First-principles data

Calculations on K2HgTe (No. 225) with PET-OMat-S+D3(BJ) (machine-learned potential) yield a unit-cell volume (16 atoms) of 549.7 Å³.
Calculations on AuNi2Zn (No. 119) with DFT (r2SCAN) yield a unit-cell volume of 102.4 Å³, a number of formula units Z of 2 and a volume per atom of 12.80 Å³.
Calculations on thortveitite-type Mn2P2O7 (C2/m) with r²SCAN+D3 (remark: D3 may have made this false) yield a unit-cell volume of 249.5 Å³ and a number of atoms in the cell of 22.
With DFT (r2SCAN), we obtain for Mg6Ir7Al16 (No. 225) a unit-cell volume of 1842 Å³ and a number of formula units Z of 4.
Calculations on BaSr3Au4Si4 (No. 12) with SevenNet-l3i5 (machine-learned potential) yield a unit-cell volume of 621.3 Å³, a number of formula units Z of 2 and a volume per atom of 25.89 Å³.
With r²SCANh, we obtain for Cs3Au2Br (No. 71) a unit-cell volume of 584.9 Å³ and a number of atoms in the cell of 12.
With DFT (r2SCAN), we obtain for YSb3O9 (No. 11) a unit-cell volume (26 atoms) of 317.7 Å³.
Calculations on Li2SrSe2 (P-3m1) with DFT (PBEsol) yield a unit-cell volume (Z = 1) of 112.5 Å³.
Calculations on NaLuSn (No. 62) with DFT (r2SCAN) yield a unit-cell volume of 355.3 Å³ and a number of formula units Z of 4.
Calculations on NaPbInCl6 (P-31c) with r²SCAN+rVV10 yield a unit-cell volume (18 atoms) of 485.3 Å³.
With DFT (PBEsol), we obtain for Sr2ScNbO6 (No. 12) a unit-cell volume (20 atoms) of 258.1 Å³ and a volume per atom of 12.91 Å³.
With DFT-LDA, we obtain for CdO (No. 160) a unit-cell volume (hexagonal axes, Z = 9) of 277.2 Å³.
Calculations on Cd3SbBr3 (No. 6) with MACE-MPA-0+D3(BJ) (machine-learned potential) yield a unit-cell volume (Z = 1) of 242.0 Å³ and a volume per atom of 34.58 Å³.
Calculations on zinc-blende BAs with GFN1-xTB (tight binding) yield a unit-cell volume (8 atoms) of 104.5 Å³.
Calculations on NbTi2SiC4 (No. 156) with DFT (PBEsol) yield a unit-cell volume of 99.49 Å³ and a number of atoms in the cell of 8.
With PW91, we obtain for Ge-I a unit-cell volume of 191.3 Å³, a number of atoms in the cell of 8 and a volume per atom of 23.91 Å³.
With DFT (r2SCAN), we obtain for ZnP4O11 (P-1) a unit-cell volume of 794.9 Å³, a number of atoms in the cell of 64 and a volume per atom of 12.42 Å³.
With r²SCAN-L, we obtain for In4GaB3Sb8 (No. 156) a unit-cell volume (Z = 1) of 443.7 Å³.
Calculations on Mg2AlGaS5 (C2/m) with MACE-MPA-0+D3(BJ) (machine-learned potential) yield a unit-cell volume of 709.3 Å³ and a number of atoms in the cell of 36.
Calculations on VCr2B2 (No. 51) with DFT (r2SCAN) yield a unit-cell volume (10 atoms) of 93.90 Å³.
With r²SCAN+rVV10, we obtain for CuIn2PSe2 (No. 119) a unit-cell volume (Z = 2) of 295.8 Å³ and a volume per atom of 24.65 Å³.
Calculations on TiS2 (No. 29) with DFT (PBE) yield a unit-cell volume of 210.3 Å³ and a number of formula units Z of 4.
With r²SCAN+rVV10, we obtain for Cs3Ru2OCl10 (No. 139) a unit-cell volume (Z = 2) of 925.8 Å³.
With PET-OMAD-S (machine-learned potential), we obtain for Ca4Ir2PdPtZn2 (No. 8) a unit-cell volume (Z = 2) of 401.1 Å³.
With rMS-RPBEl, we obtain for MgNbIrNi (No. 216) a unit-cell volume of 237.6 Å³, a number of formula units Z of 4 and a volume per atom of 14.85 Å³.
Calculations on Rh2AlSi (P4/mmm) with DFT (r2SCAN) yield a unit-cell volume of 52.36 Å³ and a number of atoms in the cell of 4.
With DFT (PBE), we obtain for Fe3Co3AsP2 (No. 6) a unit-cell volume (Z = 1) of 102.3 Å³.
Calculations on TiIrCoIn (No. 216) with DFT (PBEsol) yield a unit-cell volume (Z = 4) of 235.1 Å³.
Calculations on Y4Al3GaO12 (No. 2) with hybrid DFT (HSE06) yield a unit-cell volume of 206.8 Å³ and a number of atoms in the cell of 20.
Calculations on Al3PAsSb (No. 156) with DFT (PBEsol) yield a unit-cell volume of 144.3 Å³ and a number of formula units Z of 1.
Calculations on HgHfF6 (No. 148) with DFT (PBEsol) yield a unit-cell volume (hexagonal axes, Z = 3) of 444.2 Å³.
Calculations on KBa15Sn8Te24 (No. 1) with HSEsol yield a unit-cell volume of 1877 Å³ and a number of atoms in the cell of 48.